Calculated properties

At the HSEsol level, Pb2MgZnTe4 [Pmmm, No. 47] shows a computed band gap E_g of 0.00 eV. At the DFT-HSE06 level, bixbyite-type Zr2ON2 [Ibca, No. 73] shows a computed band gap E_g of 2.74 eV.